| formula | space group | method | result |
|---|---|---|---|
| La2ZnGa | Pmm2 | SOGGA | unit cell volume 95.96 Å³; number of atoms in the cell 4 |
| CuHfSnO5 | P212121 | r2SCAN+rVV10 | unit cell volume 383.4 Å³; number of formula units Z 4 |
| FeNiAl2 | P4/mmm | HSE12 | unit cell volume 45.73 Å³; number of formula units Z 1 |
| ordered Sn0.125Si0.875 | P-43m | DFT (PBE) | unit cell volume (8 atoms) 176.7 Å³; volume per atom 22.09 Å³ |